{"compound": "alpha-CsCl", "space_group": "Pm-3m", "system": "at 1.5 GPa", "experimental value": "CsCl (CsCl type, Pm-3m) at ambient pressure: band gap = 8.3 eV (mostly low-temperature values)", "method": "DFT (r2SCAN)", "theoretical minimum direct band gap [eV]": 5.831}
{"compound": "wurtzite AlAs", "experimental value": "AlAs (F-43m): smallest direct gap = 3.02 eV", "method": "LAK", "theoretical minimum direct band gap [eV]": 2.493}